Compound  Symmetry  System  Functional  Remark  Result
La2Al2Se3S  Pm  -  PBEsol  -  mean clamped-ion dielectric constant 14.13; n∞ (orientational average) 3.758
CuAgGe2N2O2  #6  -  r²SCAN  -  mean clamped-ion dielectric constant 5.076; n∞ (orientational average) 2.253
potassium dititanate (K2Ti2O5)  #12  -  r²SCAN  -  mean clamped-ion dielectric constant 3.346; n∞ (orientational average) 1.829
K2MgGeS4  #121  -  LDA  -  mean clamped-ion dielectric constant 4.441; n∞ (orientational average) 2.107; birefringence n∥ − n⊥ relative to the optic axis 0.130
Na2HgBrCl3  #38  -  PBEsol  -  mean clamped-ion dielectric constant 3.283; n∞ (orientational average) 1.812
La4Se3O4  Amm2  -2.4% biaxial strain in the (010) plane, other dimensions held  r²SCAN  doubtful: the k-mesh, or the interpolation on it, may be too coarse  mean clamped-ion dielectric constant 8.594
BeCd3S2Te2  #8  -  r²SCAN  doubtful  mean clamped-ion dielectric constant 6.689; n∞ (orientational average) 2.586
InAl2P2Sb  #8  -  PBEsol  doubtful  mean clamped-ion dielectric constant 10.71; n∞ (orientational average) 3.273